[DD-RSH-CAM] wurtzite GaN, cadmium on the gallium site: trap level E_t − E_v (+/0) = 0.60 eV, trap depth E_c − E_t (+/0) = 3.03 eV, trap level E_t − E_v (0/-) = 1.02 eV, trap depth E_c − E_t (0/-) = 2.61 eV [measured: GaN (P63mc): defect level above the valence band = 550 meV, or 0.55 eV (for Cd, acceptor on Ga site, low concentration), defect level above the valence band = 550 meV, or 0.55 eV (for Cd, acceptor)]
[r2SCAN] ditungsten boride contact on c-BN(001): specific interface energy γ_i = 4.53 J/m²
[r2SCAN] LuLiSi₂O₆ (space group R3̄): direction-averaged hole mass m_h (harmonic mean) = 1.732 m_0, highest zone-center phonon frequency of the computed cell = 818.0 cm⁻¹
[PBEsol] NiMo₂ (space group I4/mcm), in the unit cell of Ta₂Ni: lowest zone-center optical phonon frequency (negative if imaginary) = 90.13 cm⁻¹
[r2SCAN] Si4Ge3Sn (space group Cm): lowest zone-center optical phonon frequency (negative if imaginary) = 38.78 cm⁻¹
[HSE06] GaGeP (space group P3m1): lowest zone-center optical phonon frequency (negative if imaginary) = 67.28 cm⁻¹
[r²SCAN+rVV10] fcc silver(100) on top of hexagonal manganese bismuth (101̄0), lattice match 2: work of separation per unit area = 1.26 J/m², shortest interatomic distance across the interface = 2.80 Å, Φ(film) − Φ(substrate) = -0.164 eV
[r2SCAN] Ir₇Cr₃ (space group C2/m): largest atomic magnetic moment = 2.54 μ_B, net magnetization = 0.00 T, magnitude of the spin polarization at the Fermi level = 0.00 %, E(lowest non-FM order) − E(FM) = -86 meV per magnetic atom